DFT results

| Formula | Symmetry | Theory | Magnetic moment [μB/formula unit] |
|---|---|---|---|
| ScNi₂In₂ | P3̄m1 | r²SCAN | 0.00 |